PbSrTa2O6 (space group P4/mmm)
functional: PBEsol
cell volume (Z = 1): 130.8 Å³
volume per atom: 13.08 Å³

GePt (space group #198)
functional: LDA
cell volume (8 atoms): 125.7 Å³

BN2Sc (space group #156)
functional: PET-OMAD-S (machine-learned potential)
cell volume (4 atoms): 39.87 Å³
volume per atom: 9.969 Å³

AgCuZr2 (space group #99)
functional: EAM (force field)
cell volume (Z = 1): 74.57 Å³

PbSn2Mg2Te5 (space group I4mm)
functional: PET-OMat-S (machine-learned potential)
cell volume (Z = 2): 624.6 Å³
volume per atom: 31.23 Å³

PdPtS2 (space group I4122)
functional: HSE06
cell volume: 299.4 Å³
number of atoms in the cell: 16

O6Pb3Sc2 (space group #139)
functional: WC
cell volume (22 atoms): 336.1 Å³

LaSb3Se6 (space group P21/m)
functional: HSEsol
cell volume: 566.4 Å³
number of atoms in the cell: 20